DFT results

With DFT-r2SCAN, we obtain for RuCu3Zn4 intermetallic (P4/mmm) a Fermi-level DOS projected onto Ru 4d orbitals (per eV per Ru atom) of 1.11, a Fermi-level DOS projected onto Cu 3d orbitals (per eV per Cu atom) of 0.080 and a Fermi-level DOS projected onto Zn 3d orbitals (per eV per Zn atom) of 0.014.
With DFT-r2SCAN, we obtain for ScPt2Ga intermetallic (I4/mmm) a Fermi-level DOS projected onto Sc 3d orbitals (per eV per Sc atom) of 0.19, a Fermi-level DOS projected onto Pt 5d orbitals (per eV per Pt atom) of 0.12, a Fermi-level DOS projected onto Ga 4s orbitals (per eV per Ga atom) of 0.013 and a Fermi-level DOS projected onto Ga 4p orbitals (per eV per Ga atom) of 0.18.
With DFT-r2SCAN, we obtain for scandium zirconium iridium telluride (Sc3Zr3IrTe2) (P-62m) a Fermi-level DOS projected onto Sc 3d orbitals (per eV per Sc atom) of 0.79, a Fermi-level DOS projected onto Zr 4d orbitals (per eV per Zr atom) of 0.91, a Fermi-level DOS projected onto Ir 5d orbitals (per eV per Ir atom) of 0.25, a Fermi-level DOS projected onto Te 5s orbitals (per eV per Te atom) of 0.004 and a Fermi-level DOS projected onto Te 5p orbitals (per eV per Te atom) of 0.064.
Calculations on calcium gold germanide (Ca2Au6Ge3) (P-62m) with DFT-r2SCAN yield a Fermi-level DOS projected onto Ca 3d orbitals (per eV per Ca atom) of 0.31, a Fermi-level DOS projected onto Au 5d orbitals (per eV per Au atom) of 0.12, a Fermi-level DOS projected onto Ge 4s orbitals (per eV per Ge atom) of 0.047 and a Fermi-level DOS projected onto Ge 4p orbitals (per eV per Ge atom) of 0.55.
With DFT-r2SCAN, we obtain for Ti2Pt4Cu3 intermetallic (C2/m) a Fermi-level DOS projected onto Ti 3d orbitals (per eV per Ti atom) of 0.88, a Fermi-level DOS projected onto Pt 5d orbitals (per eV per Pt atom) of 0.26 and a Fermi-level DOS projected onto Cu 3d orbitals (per eV per Cu atom) of 0.12.
Calculations on gadolinium cobalt boride (GdCo4B4) (P42/nmc) with DFT-r2SCAN yield a Fermi-level DOS projected onto Gd 5d orbitals (per eV per Gd atom) of 0.29, a Fermi-level DOS projected onto Gd 4f orbitals (per eV per Gd atom) of 0.010, a Fermi-level DOS projected onto Co 3d orbitals (per eV per Co atom) of 0.39 and a Fermi-level DOS projected onto B 2p orbitals (per eV per B atom) of 0.14.
Calculations on ZrMnAl (Amm2) with DFT-r2SCAN yield a Fermi-level DOS projected onto Zr 4d orbitals (per eV per Zr atom) of 0.76, a Fermi-level DOS projected onto Mn 3d orbitals (per eV per Mn atom) of 0.53 and a Fermi-level DOS projected onto Al 3p orbitals (per eV per Al atom) of 0.21.
With DFT-r2SCAN, we obtain for Ti2PdSn intermetallic (P4/mmm) a Fermi-level DOS projected onto Ti 3d orbitals (per eV per Ti atom) of 0.75, a Fermi-level DOS projected onto Pd 4d orbitals (per eV per Pd atom) of 0.23, a Fermi-level DOS projected onto Sn 5s orbitals (per eV per Sn atom) of 0.006 and a Fermi-level DOS projected onto Sn 5p orbitals (per eV per Sn atom) of 0.21.
Calculations on barium neptunium sulfide (BaNp2S4) (Cmcm) with r2SCAN+rVV10 yield a Fermi-level DOS projected onto Ba 5d orbitals (per eV per Ba atom) of 0.012, a Fermi-level DOS projected onto Np 6d orbitals (per eV per Np atom) of 0.016, a Fermi-level DOS projected onto Np 5f orbitals (per eV per Np atom) of 0.18 and a Fermi-level DOS projected onto S 3p orbitals (per eV per S atom) of 0.020.
Calculations on silver chromium tantalum sulfide (AgCrTaS4) (Imma) with DFT-r2SCAN yield a Fermi-level DOS projected onto Ag 4d orbitals (per eV per Ag atom) of 0.034, a Fermi-level DOS projected onto Cr 3d orbitals (per eV per Cr atom) of 0.46, a Fermi-level DOS projected onto Ta 5d orbitals (per eV per Ta atom) of 1.39 and a Fermi-level DOS projected onto S 3p orbitals (per eV per S atom) of 0.099.
With DFT-r2SCAN, we obtain for LaAu3Al3 intermetallic (Pmmn) a Fermi-level DOS projected onto La 5d orbitals (per eV per La atom) of 0.96, a Fermi-level DOS projected onto La 4f orbitals (per eV per La atom) of 0.12, a Fermi-level DOS projected onto Au 5d orbitals (per eV per Au atom) of 0.082 and a Fermi-level DOS projected onto Al 3p orbitals (per eV per Al atom) of 0.37.
Calculations on Rb2SnBi intermetallic (Pbcm) with r2SCAN+rVV10 yield a Fermi-level DOS projected onto Sn 5s orbitals (per eV per Sn atom) of 0.046, a Fermi-level DOS projected onto Sn 5p orbitals (per eV per Sn atom) of 0.42, a Fermi-level DOS projected onto Bi 6s orbitals (per eV per Bi atom) of 0.007 and a Fermi-level DOS projected onto Bi 6p orbitals (per eV per Bi atom) of 0.15.
Calculations on BaIr2Ga3 intermetallic (Cmcm) with DFT-r2SCAN yield a Fermi-level DOS projected onto Ba 5d orbitals (per eV per Ba atom) of 0.42, a Fermi-level DOS projected onto Ir 5d orbitals (per eV per Ir atom) of 0.45, a Fermi-level DOS projected onto Ga 4s orbitals (per eV per Ga atom) of 0.028 and a Fermi-level DOS projected onto Ga 4p orbitals (per eV per Ga atom) of 0.25.
Calculations on As16Te3 (R-3m) with r2SCAN+rVV10 yield a Fermi-level DOS projected onto As 4s orbitals (per eV per As atom) of 0.016, a Fermi-level DOS projected onto As 4p orbitals (per eV per As atom) of 0.077, a Fermi-level DOS projected onto Te 5s orbitals (per eV per Te atom) of 0.007 and a Fermi-level DOS projected onto Te 5p orbitals (per eV per Te atom) of 0.063.
With DFT-r2SCAN, we obtain for ZrTa6C3S6 (C2/m) a Fermi-level DOS projected onto Zr 4d orbitals (per eV per Zr atom) of 1.60, a Fermi-level DOS projected onto Ta 5d orbitals (per eV per Ta atom) of 0.46, a Fermi-level DOS projected onto C 2p orbitals (per eV per C atom) of 0.049 and a Fermi-level DOS projected onto S 3p orbitals (per eV per S atom) of 0.085.
Calculations on In2Pt2RuSnY3 (Amm2) with DFT-r2SCAN yield a Fermi-level DOS projected onto Y 4d orbitals (per eV per Y atom) of 0.75, a Fermi-level DOS projected onto Ru 4d orbitals (per eV per Ru atom) of 0.83, a Fermi-level DOS projected onto Pt 5d orbitals (per eV per Pt atom) of 0.15, a Fermi-level DOS projected onto In 5s orbitals (per eV per In atom) of 0.024, a Fermi-level DOS projected onto In 5p orbitals (per eV per In atom) of 0.56 and a Fermi-level DOS projected onto Sn 5s orbitals (per eV per Sn atom) of 0.024.